## amorphous La2O3, interstitial C, mean over sites
hybrid DFT (HSE06) results
remark: this method missed its lab check; a learned potential made the glass
vertical defect level above Ev, charge state 0 to +1: 1.77 eV
0 → +1 charge transition level below the conduction band bottom, atoms fixed in the relaxed structure of charge state 0: 3.02 eV
vertical defect level above Ev, charge state 0 to -1: 4.12 eV
0 → -1 charge transition level below the conduction band bottom, atoms fixed in the relaxed structure of charge state 0: 0.61 eV
vertical defect level above Ev, charge state -1 to 0: 2.10 eV
-1 → 0 charge transition level below the conduction band bottom, atoms fixed in the relaxed structure of charge state -1: 2.69 eV

## PtAuIn2 [P-3m1], (0001) surface, ending in half a plane of Au over In
DFT (r2SCAN) results
surface relaxation Δz of the outer Au atoms (relative to the slab center, outward positive): -0.12 Å

## Co2Ga2V3 [R-3m, #166]
r²SCAN+SOC results
Co orbital moment for magnetization along the c axis: 0.023 μ_B
orbital magnetic moment of cobalt with spins along the a axis: 0.024 μ_B

## Mo7Ti [R-3m, #166]
DFT (r2SCAN) results
product of resistivity and electron mean free path along the least favourable axis: 10.4 ×10⁻¹⁶ Ω m²

## Sc4ZrRh [C2/m]
DFT (r2SCAN) results
⟨q_Bader⟩(Sc): 1.08 e
⟨q_Bader⟩(Zr): -1.58 e
⟨q_Bader⟩(Rh): -2.72 e

## Si(111) covered by YRh
r²SCAN with HSE06 band edges results
remark: this method failed its lab check
Schottky barrier Φn: 0.26 eV
Schottky barrier Φp: 0.86 eV

## Co5Cr6Fe [Immm, #71]
DFT-PBEsol results
ΔEf: 0.19 eV per atom

## NiSe6Zr2 [C2/m, #12]
r²SCAN+rVV10 results
λ at the reflectance dip: 480 nm
reflectance at the dip minimum: 30 %

## Ag2PHSe4 [P1]
DFT (r2SCAN) results
energy above the convex hull: 18 meV atom⁻¹
crystal binding energy relative to isolated atoms: 2.81 eV per atom
theoretical density: 5.12 g/cm3

## GaInOSe2 [Cc, #9]
DFT-PBEsol results
θD from elastic constants: 176.8 K

## CuF8Na2Y [P-1, #2]
DFT (r2SCAN) results
energy above the convex hull: 91 meV atom⁻¹
crystal binding energy relative to isolated atoms: 4.43 eV per atom
theoretical density: 3.53 g/cm3

## CoO4Sr2 [I4/mmm, #139]
DFT (r2SCAN) results
ΔEf: -2.29 eV per atom